hexagonal SrRh₆Sb₄ (P6̄m2, #187) was studied in r²SCAN, where its states at Fermi level with spin-orbit coupling equals 0.53 per eV per atom.
Within r2SCAN+D3(BJ)-ATM, InNbO4 (C2/m) (remark: doubtful: it includes the strain energy of another functional's geometry) is found to have an energy of formation of -2.5 eV per atom.
the rhombohedral Mo₃N₂ (0001) surface (R3̄m, #166) (terminated by N over Mo) was studied in r²SCAN, where its work function equals 6.1 eV.
Within r2SCAN+rVV10, monoclinic Ag₂SbAsTe₄ (P2/m, #10) is found to have a states at Fermi level with spin-orbit coupling of 0.27 per eV per atom.
SrCa2Cu6 (P6/mmm) was studied in r²SCAN, where its reflectance (450 nm) equals 51 %, its reflectance (550 nm) equals 55 %, its reflectance (633 nm) equals 57 % and its reflectance (650 nm) equals 57 %.
Within PBEsol, Mg2AgGaSe4 (I-42m) (+1.12% shear strain between [100] and [001]) (remark: without LO-TO splitting) is found to have a top optical phonon of 281 cm⁻¹.
Within r²SCAN, tetragonal Na₂BaSiO₄ (I4̄2m, #121) is found to have an electron mass (in the ab plane) of 0.43 m_e and an electron mass (along c) of 0.49 m_e.
Ca5Cu2Ir2O12 (P1) was studied in r2SCAN shifted to the HSE06 gap, where its calculated onset above band gap equals 0.11 eV, its onset of direct absorption at 10 per μm equals 2.14 eV, its direct absorption at 589 nm equals 7.6 per μm and its efficiency of an ideal solar cell 0.5 μm thick by direct absorption equals 26.1 %.
Within r²SCAN, ZnSnP2 (P-4m2) is found to have a nearest neighbours (Zn–P) of 2.38 Å and a nearest neighbours (Sn–P) of 2.52 Å.
Within MS0, Zr2IrNiGe4 (Pm) is found to have a density of states within about 0.2 eV of the Fermi level of 0.335 states/eV per atom.
Hg on In's site in CuHg2InS4 (Pmn21) (in the growth that favours it most) was studied in r2SCAN with HSE06 band edges, where its formation energy with Fermi level in mid gap equals 0.57 eV.
Within r²SCAN, cubic perovskite CsMgF₃ is found to have a mean on site force constant (Cs) of 92 N/m, a mean on site force constant (Mg) of 118 N/m and a mean on site force constant (F) of 75 N/m.
triclinic Y₃CuO₆ (P1̄, #2) was studied in r²SCAN, where its elastic constant (C11) equals 241 GPa, its elastic constant (C12) equals 101 GPa, its elastic constant (C13) equals 124 GPa, its elastic constant (C22) equals 348 GPa, its elastic constant (C23) equals 78.1 GPa and its elastic constant (C33) equals 202 GPa.
Within r²SCAN, orthorhombic La₃Rh₂Cu₂Si₄ (Immm, #71) is found to have a field gradient Vzz (Rh) of 12.6 ×10²¹ V/m², a field gradient's asymmetry (Rh) of 0.17, a field gradient Vzz (Cu) of -0.55 ×10²¹ V/m², a field gradient's asymmetry (Cu) of 0.65, a quadrupole coupling size (Cu) of 2.93 MHz and a highest NQR line (Cu) of 1.56 MHz.
Y2HfCo (Pnma) was studied in r²SCAN, where its interband ε2 (0.5 eV) equals 65, its interband ε2 (0.75 eV) equals 37, its interband ε2 (1 eV) equals 35, its interband ε2 (1.25 eV) equals 28, its interband ε2 (1.5 eV) equals 25 and its interband ε2 (2 eV) equals 19.
Within r²SCAN, orthorhombic V₂NiPt₃ (Pmm2, #25) is found to have a volume of 14 Å³ per atom.